We ran DFT (PBEsol) on ZrPtPdZn [I-4m2] and found that its unit cell volume is 126.2 Å³, its number of formula units Z is 2 and its volume per atom is 15.77 Å³.
We ran r²SCAN+rVV10 on C14H18Cl4MoN2 [C2/m] and found that its unit cell volume (78 atoms) is 818.2 Å³ and its volume per atom is 10.49 Å³.
When Ag (metallic silver) is calculated with DFT (r2SCAN), the cell volume is 69.14 Å³ and the number of atoms in the cell is 4.
When NbSeO4 [P1] is calculated with r²SCAN+rVV10, the cell volume (Z = 12) is 1089 Å³.